Calculated properties

W2MoS2Se2Te2 in P3m1, trigonal, +3% biaxial strain in the (0001) plane
functional: DFT-LDA
reflectance at 589 nm: 39.91 %
refractive index at 589 nm: 4.208
extinction coefficient at 589 nm: 0.942
refractive index at 193 nm: 1.780
extinction coefficient at 193 nm: 1.971